Q: What does r2SCAN+rVV10 give for cesium sodium bismuth chloride (CsNa2BiCl6) in No. 146?
A: The unit cell volume (hexagonal axes, 30 atoms) is 873.9 Å³.

Q: What does r2SCAN+rVV10 give for Chevrel-phase NdMo6Se8?
A: The unit cell volume (hexagonal axes) is 929.2 Å³, the number of atoms in the cell is 45 and the volume per atom is 20.65 Å³.

Task: estimate the r2SCAN+rVV10 result for LiBi4S7 in P-3m1.
Answer: unit cell volume (Z = 1) 290.9 Å³

Q: What does PBE give for calcium vanadium oxide (CaV2O6) in No. 12?
A: The unit cell volume (Z = 2) is 282.2 Å³.

Task: estimate the rSCAN result for the Pd-Ag-Sn compound Pd3Ag3Sn2 in No. 25.
Answer: unit cell volume 137.8 Å³ and number of formula units Z 1

Task: estimate the LAK result for pyrite-type SnO2.
Answer: unit cell volume (Z = 4) 135.9 Å³ and volume per atom 11.32 Å³

Task: estimate the r2SCAN+U result for NaGe2VO6 in No. 15.
Answer: unit cell volume 463.6 Å³ and number of formula units Z 4

Q: What does PBE give for yttrium iron gallium germanide (YFeGa3Ge) in No. 107?
A: The unit cell volume is 433.2 Å³ and the number of atoms in the cell is 24.

Q: What does r2SCAN+rVV10 give for tantalum palladium selenide (TaPd2Se4) in No. 55?
A: The unit cell volume (28 atoms) is 585.5 Å³ and the volume per atom is 20.91 Å³.

Task: estimate the PBE result for rubidium copper oxide (RbCuO) in No. 139.
Answer: unit cell volume 548.2 Å³, number of formula units Z 8 and volume per atom 22.84 Å³

Task: estimate the HSE06 result for francium thorium iodide (Fr2ThI6) in No. 164.
Answer: unit cell volume (9 atoms) 465.5 Å³

Task: estimate the HSE06 result for the Cu-Co-Ni compound Cu2Co8Ni in No. 12 (remark: doubtful: the cell isn't fully relaxed).
Answer: unit cell volume 261.5 Å³, number of atoms in the cell 22 and volume per atom 11.88 Å³

Q: What does PBEsol give for Ge7Sn2Si in Imm2?
A: The unit cell volume (20 atoms) is 495.3 Å³ and the volume per atom is 24.77 Å³.

Q: What does r²SCAN give for Co2Ag2Ru in I4mm (remark: doubtful: it relaxed to a cell whose proportions differ from the given one's by over 8%)?
A: The unit cell volume is 142.9 Å³ and the number of formula units Z is 2.

Q: What does r²SCAN give for sodium scandium tin oxide (NaSc2SnO2) in No. 164?
A: The unit cell volume is 92.58 Å³ and the number of atoms in the cell is 6.

Q: What does PBEsol give for RbKAg8Te3Se3 in Pmm2?
A: The unit cell volume is 396.9 Å³ and the number of formula units Z is 1.

Task: estimate the PBEsol result for TeSnO4 in Cmmm.
Answer: unit cell volume (12 atoms) 160.1 Å³

Q: What does PET-MAD-S 1.6 (machine-learned potential) give for eta-AuSn4 in No. 68?
A: The unit cell volume (20 atoms) is 511.7 Å³ and the volume per atom is 25.58 Å³.

Task: estimate the MACE-MPA-0 (machine-learned potential) result for the Mn-Au-Zn compound MnAu2Zn in No. 225.
Answer: unit cell volume (Z = 4) 262.7 Å³ and volume per atom 16.42 Å³

Task: estimate the r2SCAN+D3(BJ) result for VSnS2Se2 in No. 164.
Answer: unit cell volume (6 atoms) 131.1 Å³

Task: estimate the r²SCAN result for thulium silver selenide (TmAgSe2) in No. 19.
Answer: unit cell volume (16 atoms) 386.1 Å³

Task: estimate the r²SCAN result for ThScMn4 in Cmc21.
Answer: unit cell volume 451.0 Å³ and number of formula units Z 4

Q: What does r²SCAN give for gadolinium bismuth iron oxide (GdBiFe2O6) in No. 26?
A: The unit cell volume is 234.4 Å³ and the number of atoms in the cell is 20.

Q: What does r2SCAN+SOC give for Ag2SnGeBr6 in R3?
A: The unit cell volume (hexagonal axes, 30 atoms) is 974.3 Å³.